We ran r²SCAN on Ca3SeS2 (Immm) and found that its hole Frohlich coupling is 1.82, its hole polaron binding is 73 meV, its hole polaron mass is 0.89 m_e and its mean longitudinal polar phonon is 39 meV.